compound; symmetry; system; functional; result; experiment
LiHfNiAl; F-43m; -; r2SCAN meta-GGA; "average Li Bader charge 0.81 e; average Hf Bader charge 1.26 e; average Ni Bader charge -2.56 e; average Al Bader charge 0.49 e"; -
K4CaUSi4O14; P-4n2; -; r2SCAN meta-GGA; "hull distance 0.0 meV/atom; cohesive energy E_c 5.83 eV atom⁻¹; ρ_calc 3.48 g/cm^3; energy of formation including the spin-orbit interaction -2.951 eV atom⁻¹"; -
GaAl5As5Sb; P3m1; P substituting for Sb, 1 in 4; rev-vdW-DF2; "theoretical widest DOS gap near the Fermi level E_F 0.520 eV; theoretical HOMO-LUMO gap 0.520 eV"; -
YCo2Al9; P6/mmm; -; r2SCAN meta-GGA; "unscreened free-electron (Drude) plasma energy 3.04 eV; lowest plasmon energy ħω_pl 15.71 eV; Q_LSP (−ε′/ε″) at 633 nm 0.04; solar energy absorption of an opaque layer 40 %; T_vis of a 10 nm film 16 %; width of the hyperbolic frequency range 0.00 eV"; -
pyrite-type ruthenium diselenide; -; iodine atom occupying a selenium lattice site, optimal growth conditions for forming the defect; r²SCAN with HSE06 band edges; "formation energy in the +1 charge state with the Fermi level at the valence band maximum 0.82 eV; formation energy in the 0 charge state with the Fermi level at the valence band maximum 2.07 eV"; -
Bi2ScO4Cl; P4/mmm; -; r2SCAN meta-GGA; "in-plane (ab) hole effective mass 0.94 m₀; c-axis hole effective mass 0.99 m₀"; -
In4GaAs2Sb3; Imm2; (100) slab, thickness t = 8.9 Å; DFT-LDA; surface electron affinity (EA) 4.16 eV; -
HeZn6O6; Pm-3; -; r²SCAN shifted to the HSE06 gap; "direct absorption onset at α = 10 μm⁻¹ 3.75 eV; α at 589 nm (direct transitions only) 0.00 per μm; theoretical maximum power conversion efficiency of a 0.5 μm thick solar cell from direct absorption 3.8 %"; -
Ba7LaRh3; R3m; -; r²SCAN+rVV10; "average Ba Bader charge 0.70 e; average La Bader charge 0.83 e; average Rh Bader charge -1.80 e"; -
barium copper sulfur fluoride (BaCuSF); P4/nmm; structure relaxed at the r²SCAN level; r²SCAN with spin-orbit coupling; theoretical energy band gap 1.84 eV; band gap 3.2 eV (P4/nmm, 298 K, bulk, undoped)
CsRhIrSb2; I-4m2; -; r²SCAN+rVV10; "Rh 4d partial density of states at the Fermi level per eV per Rh atom 0.25; Ir 5d partial density of states at the Fermi level per eV per Ir atom 0.27; Sb 5s partial density of states at the Fermi level per eV per Sb atom 0.009; Sb 5p partial density of states at the Fermi level per eV per Sb atom 0.32"; -
ZrVIr; Amm2; -; r2SCAN meta-GGA; "reflectance at a wavelength of 450 nm 55 %; reflectance at a wavelength of 550 nm 58 %; reflectance at a wavelength of 633 nm 59 %; reflectance at a wavelength of 650 nm 59 %"; -
Hf2NbS5Te; Cm; -; rev-vdW-DF2; mean atomic volume 22.4 Å³/atom; -
platinum disulfide (0001)/indium monoselenide (0001) [P-6m2] heterojunction; -; -; r²SCAN+rVV10 with HSE06 band edges; "valence-band edge of the film above that of the substrate -0.22 eV; conduction-band edge of the film above that of the substrate -0.12 eV"; -
HfNbSnS6; P-31c; -; rev-vdW-DF2; mean atomic volume 21.9 Å³/atom; -
BaCuSi2P3; P21/m; -; HSE06 + SOC; "Seebeck coefficient along the most conductive principal axis at 600 K without doping -270 μV K⁻¹; Seebeck coefficient along the most conductive principal axis at 900 K without doping -187 μV K⁻¹; Seebeck coeff. (intrinsic, 2nd most conductive direction, 600 K) -125 μV K⁻¹; Seebeck coeff. (intrinsic, 2nd most conductive direction, 900 K) -88 μV K⁻¹; intrinsic Seebeck coefficient along the least conductive principal axis at 900 K -184 μV K⁻¹"; -
K3YBi2S6; C2/m; -; r²SCAN+rVV10; "electron effective mass m_e* along the a direction 0.42 m₀; effective mass of electrons along the crystallographic b axis 0.43 m₀; electron effective mass perpendicular to the ab plane 15 m₀"; -
ScMnCoSi2; I-4m2; -; r2SCAN meta-GGA; "single-crystal elastic constant C11 220 GPa; single-crystal elastic constant C12 98.2 GPa; single-crystal elastic constant C13 93.8 GPa; single-crystal elastic constant C33 264 GPa; single-crystal elastic constant C44 84.2 GPa; single-crystal elastic constant C66 85.0 GPa"; -
Ba4Y2Fe2O11; Pmc21; -; r²SCAN+U; Curie–Weiss temperature 13 K; -
Hf2Pd3; Cmcm; -; r2SCAN meta-GGA; E_f -0.77 eV atom⁻¹; -
SrMg5Ni2; Immm; -; r2SCAN meta-GGA; "mean Sr Bader volume 21.9 Å3; mean Mg Bader volume 11.4 Å3; mean Ni Bader volume 47.3 Å3"; -
Cs2Au; R3m; -; r²SCAN+rVV10; "interlayer sliding barrier 0.08 meV/Å^2; barrier height for layer gliding (at the higher-barrier gap where there are two) 0.08 meV/Å^2"; -
CdIn2SnP4; I-42m; temperature: 300, bands: hse06, carriers: holes, doping: 19; AMSET without the carriers' screening of phonons (r²SCAN's bands fitted to HSE06's, with spin-orbit coupling); "AMSET thermopower at room temperature for 10¹⁹ cm⁻³ hole doping 278 μV K⁻¹; AMSET power factor S²σ at optimal hole doping at room temperature 19.3 μW/(cm K²); maximum p-type power factor along the best axis at room temperature from AMSET 19.5 μW/(cm K²); p-type power factor anisotropy at room temperature (AMSET, best-axis peak over worst-axis value at the same doping) 1.0; maximum p-type thermoelectric figure of merit at room temperature (assumed κ_L) 0.35"; -
Ta3C2As; P63/mmc; -; r2SCAN meta-GGA; "unscreened free-electron (Drude) plasma energy 4.31 eV; smallest eigenvalue of the unscreened plasma frequency tensor 3.85 eV; lowest plasmon energy ħω_pl 22.48 eV; Q_LSP (−ε′/ε″) at 633 nm 0.23; solar energy absorption of an opaque layer 35 %; T_vis of a 10 nm film 17 %"; -